Compound, Symmetry, Functional, Result
Mn₄Co₃, R-3, r2SCAN, "cell volume V (hexagonal axes, 42 atoms) 499.4 Å³; volume per atom 11.89 Å³"
Al₂TeSe, P6₃mc, r²SCAN+D3(BJ), cell volume V (8 atoms) 224.1 Å³
La₃AgSnS₇, P6₃, r²SCAN+rVV10, cell volume (24 atoms) 566.4 Å³; volume per atom 23.60 Å³
CaSnZnO₃, P4mm, LDA, unit cell volume (12 atoms) 177.0 Å³; volume per atom 14.75 Å³
Mg₃CdSe₄, Pmn2₁, r2SCAN, unit cell volume (16 atoms) 430.6 Å³
TaMn₂Cr₃, Amm2, r2SCAN, unit cell volume (12 atoms) 146.2 Å³
Ag₂GaBS₄, I-4, r2SCAN, unit-cell volume 300.3 Å³; number of formula units Z 2
AgHgTaSe4, I-4, HSE06, cell volume V 422.9 Å³; number of formula units Z 2; volume per atom 30.21 Å³